Task: estimate the r2SCAN with HSE06 band edges result for Ru2Si on InAlAs2(110) (remark: this method failed a lab check: a barrier's change between two contacts on one III–V crystal; this method failed a lab check: a barrier's change between two nitrides or other such compounds on Si or Ge).
Answer: barrier height Φ_Bn 0.31 eV and barrier height Φ_Bp 1.05 eV

Q: What does r2SCAN with HSE06 band edges give for silicon(111) covered by HfGa3 (remark: this method failed its lab check)?
A: The barrier height Φ_Bn is 0.56 eV and the barrier height Φ_Bp is 0.56 eV.

Q: What does r2SCAN+rVV10 with HSE06 band edges give for ruthenium diantimonide (101) (Pnnm) contacted by aluminum(111) (Fm-3m), lattice match 2 (remark: this method failed a lab check: a barrier's change between two metals on one substrate)?
A: The barrier height Φ_Bn is 0.402 eV and the barrier height Φ_Bp is 0.120 eV.

Task: estimate the r2SCAN+rVV10 with HSE06 band edges result for Fm-3m TbAs(100) on Pbam Bi2Al4O9(100) (remark: this method failed a lab check: a barrier's change between two metals on one substrate; 4f levels left out).
Answer: barrier height Φ_Bn 2.11 eV and barrier height Φ_Bp 1.75 eV

Q: What does r2SCAN+rVV10 with HSE06 band edges give for rubidium calcium fluoride (100) (Pm-3m) contacted by SrNb4O6(001) (P4/mmm) (remark: this method failed a lab check: a barrier's change between two metals on one substrate)?
A: The barrier height Φ_Bn is 0.76 eV and the barrier height Φ_Bp is 7.96 eV.

Q: What does r2SCAN+rVV10 with HSE06 band edges give for indium disilicate (110) (C2/m) contacted by ScPt3(100) (Pm-3m) (remark: this method failed a lab check: a barrier's change between two metals on one substrate)?
A: The barrier height Φ_Bn is 0.57 eV and the barrier height Φ_Bp is 4.21 eV.

Task: estimate the r2SCAN+rVV10 with HSE06 band edges result for Ru(0001) on YPO4(100) (zircon structure).
Answer: barrier height Φ_Bn 3.88 eV

Task: estimate the r2SCAN with HSE06 band edges result for aluminum arsenide (110) covered by Rh2Si (remark: this method failed a lab check: a barrier's change between two contacts on one III–V crystal; this method failed a lab check: a barrier's change between two nitrides or other such compounds on Si or Ge).
Answer: barrier height Φ_Bn 0.75 eV and barrier height Φ_Bp 1.25 eV

Task: estimate the r2SCAN+rVV10 with HSE06 band edges result for Au(001) on Si3N4(10−10) (β-silicon nitride structure).
Answer: barrier height Φ_Bn 4.03 eV

Q: What does r2SCAN with HSE06 band edges give for YCu2 on Ge(001) (remark: this method failed its lab check)?
A: The barrier height Φ_Bn is 0.25 eV and the barrier height Φ_Bp is 0.40 eV.

Q: What does r2SCAN+rVV10 with HSE06 band edges give for RuAl2(001) (Fddd) contacted by strontium(10-11) (P63/mmc) (remark: this method failed a lab check: a barrier's change between two metals on one substrate)?
A: The barrier height Φ_Bn is 0.942 eV and the barrier height Φ_Bp is -0.348 eV.

Task: estimate the r2SCAN+rVV10 with HSE06 band edges result for Ba3P2O8(0001) (R-3m) contacted by scandium diboride (0001) (P6/mmm) (remark: this method failed a lab check: a barrier's change between two metals on one substrate).
Answer: barrier height Φ_Bn 5.89 eV and barrier height Φ_Bp 1.17 eV

Task: estimate the r2SCAN+rVV10 with HSE06 band edges result for calcium sulfide (100) (Fm-3m) contacted by tantalum carbide (100) (Fm-3m) (remark: this method failed a lab check: a barrier's change between two metals on one substrate).
Answer: barrier height Φ_Bn 0.94 eV and barrier height Φ_Bp 2.45 eV

Q: What does r2SCAN+rVV10 with HSE06 band edges give for P4/mmm NbRu(101) on R-3m RbLaSe2(10-14) (remark: this method failed a lab check: a barrier's change between two metals on one substrate)?
A: The barrier height Φ_Bn is 0.81 eV and the barrier height Φ_Bp is 2.06 eV.

Task: estimate the r2SCAN+rVV10 with HSE06 band edges result for Ba2ZrO4(001) (I4/mmm) contacted by iridium monosilicide (101) (Pnma) (remark: this method failed a lab check: a barrier's change between two metals on one substrate).
Answer: barrier height Φ_Bn 0.731 eV and barrier height Φ_Bp 3.88 eV

Q: What does r2SCAN+rVV10 with HSE06 band edges give for barium titanate (11-20) (R3m) contacted by Ti5Se4(100) (I4/m) (remark: this method failed a lab check: a barrier's change between two metals on one substrate)?
A: The barrier height Φ_Bn is 0.216 eV and the barrier height Φ_Bp is 3.45 eV.

Task: estimate the r2SCAN+rVV10 with HSE06 band edges result for chromium nitride (100) (Fm-3m) contacted by yttrium monoselenide (100) (Fm-3m) (remark: this method failed a lab check: a barrier's change between two metals on one substrate).
Answer: barrier height Φ_Bn 0.48 eV and barrier height Φ_Bp 1.13 eV

Q: What does r²SCAN give for C substituting for Si at the type-B CoSi2(111)/Si(111) interface (sheet concentration of 1.95×10¹⁴ atoms/cm²) (remark: another sort of site lies lower; a nearly equal site gives another shift; a lone dopant may differ; an idealized interface; this method failed its lab check)?
A: The electron barrier height is 0.46 eV and the hole Schottky barrier height is 0.32 eV.

Task: estimate the r2SCAN+rVV10 with HSE06 band edges result for P63/mmc Ta4AlC3(0001) on Pnma LaYO3(001) (remark: this method failed a lab check: a barrier's change between two metals on one substrate).
Answer: barrier height Φ_Bn 2.15 eV and barrier height Φ_Bp 4.21 eV

Q: What does r2SCAN with HSE06 band edges give for ZrSi2 on Si(001), with segregated Pd (remark: this method failed its lab check)?
A: The barrier height Φ_Bn is 0.34 eV and the barrier height Φ_Bp is 0.77 eV.

Q: What does r2SCAN+rVV10 with HSE06 band edges give for a rhodium(111)/bismuth oxychloride (001) stack?
A: The barrier height Φ_Bn is 0.0874 eV.

Task: estimate the r2SCAN+rVV10 with HSE06 band edges result for aluminum nitride (0001)A (P63mc) contacted by dititanium carbide (111) (Fd-3m) (remark: this method failed a lab check: a barrier's change between two metals on one substrate).
Answer: barrier height Φ_Bn 2.76 eV and barrier height Φ_Bp 2.89 eV

Q: What does r²SCAN give for Pt_Co at the CoSi2(001)/Si(001) interface with 0.5 ML Co (sheet concentration of 1.69×10¹⁴ atoms/cm²) (remark: an idealized interface; this method failed its lab check)?
A: The electron barrier height is 0.48 eV and the hole Schottky barrier height is 0.30 eV.

Task: estimate the r2SCAN+rVV10 with HSE06 band edges result for potassium sulfate (100) (Pnma) contacted by Ti2AlN(0001) (P63/mmc) (remark: this method failed a lab check: a barrier's change between two metals on one substrate).
Answer: barrier height Φ_Bn 2.68 eV and barrier height Φ_Bp 4.90 eV

Q: What does r2SCAN+rVV10 with HSE06 band edges give for hafnium oxide (110) (Fm-3m) contacted by Ta6S(100) (C2/c) (remark: this method failed a lab check: a barrier's change between two metals on one substrate)?
A: The barrier height Φ_Bn is 0.62 eV and the barrier height Φ_Bp is 4.81 eV.

Q: What does r2SCAN with HSE06 band edges give for AlGaAs2(001) covered by WNi4 (remark: this method failed its lab check)?
A: The barrier height Φ_Bn is 0.96 eV and the barrier height Φ_Bp is 0.78 eV.

Task: estimate the r2SCAN+rVV10 with HSE06 band edges result for lutetium oxide (110) (Ia-3) contacted by Cu2SnTe3(010) (Imm2) (remark: this method failed a lab check: a barrier's change between two metals on one substrate).
Answer: barrier height Φ_Bn 3.12 eV and barrier height Φ_Bp 2.60 eV

Task: estimate the r2SCAN with HSE06 band edges result for silicon(111) covered by barium.
Answer: barrier height Φ_Bn 0.38 eV and barrier height Φ_Bp 0.74 eV

Q: What does r2SCAN with HSE06 band edges give for silicon(110) covered by YRh2 (remark: this method failed its lab check)?
A: The barrier height Φ_Bn is 0.67 eV and the barrier height Φ_Bp is 0.45 eV.

Q: What does r2SCAN+rVV10 with HSE06 band edges give for Im-3m Mo(110) on Pm-3m K3AuO(110) (remark: this method failed a lab check: a barrier's change between two metals on one substrate)?
A: The barrier height Φ_Bn is 0.883 eV and the barrier height Φ_Bp is 0.524 eV.

Q: What does r2SCAN+rVV10 with HSE06 band edges give for tin dioxide (100) (P42/mnm) contacted by molybdenum dioxide (001) (P42/mnm), lattice match 3 (remark: this method failed a lab check: a barrier's change between two metals on one substrate)?
A: The barrier height Φ_Bn is -0.480 eV and the barrier height Φ_Bp is 3.33 eV.

Q: What does r2SCAN with HSE06 band edges give for AlGaN2(10-10) covered by Zr2Ag (remark: this method failed its lab check)?
A: The barrier height Φ_Bn is 1.16 eV and the barrier height Φ_Bp is 3.02 eV.